First-principles data

r2SCAN meta-GGA predicts that CaIn2Ge2 [I4/mmm] has a total magnetic moment of 0.00 μB per formula unit. GGA-PBEsol gives Ti2MnPd3Cd2 [Fmmm] (remark: doubtful; another spin order may be lower) a net magnetic moment of 0.79 μB per formula unit. r2SCAN meta-GGA gives TiPbO₃ [R3m, No. 160] a magnetic moment of 0.00 μB per formula unit. r2SCAN meta-GGA gives Ir₃Rh₂Co₂ [C2/m, No. 12] a magnetic moment of 0.00 μB/formula unit. BEEF-vdW predicts that Ni₄Pd₃Mn [Immm, No. 71] (remark: another spin order may be lower) has a total spin moment of 7.57 μB/formula unit. r2SCAN meta-GGA predicts that Ti₆Mg₃Li₂O₁₆ [P2₁, No. 4] has a magnetic moment of 0.00 μB/formula unit. RPBE gives tetragonal perovskite RuSrO₃ [I4/mcm, No. 140] a total spin moment of 1.63 μB per formula unit. rev-vdW-DF2 gives Ti₃MnO₈ [R3̄m, No. 166] (remark: another spin order may be lower) a M_tot of 3.0 μB per formula unit. GGA-PBEsol predicts that LiNbO3-type FeTiO₃ has a total spin moment per formula unit of 0.00 μB. r²SCAN+rVV10 predicts that GaBeSiP₃ [Cc, No. 9] has a magnetic moment of 0.00 μB per formula unit. BLYP gives CuMg₅O₆ [Cmmm, No. 65] a total spin moment of 0.00 μB per formula unit. r2SCAN meta-GGA gives LiIr2Zn [P-6m2] a magnetic moment of 0.00 μB/formula unit. DFT-LDA gives D03 GaMn₃ (remark: not the ground state) a total spin moment of 0.00 μB/formula unit. r²SCAN+rVV10 predicts that Sn₂Cs₂O₃ [I2₁3, No. 199] has a total magnetic moment of 0.00 μB/formula unit. r2SCAN meta-GGA gives K₂ZnC₂O₆ [C2/m, No. 12] a magnetic moment per formula unit of 0.00 μB. r2SCAN meta-GGA gives Eu₂NaO₃ [Immm, No. 71] a total spin moment per formula unit of 13.00 μB.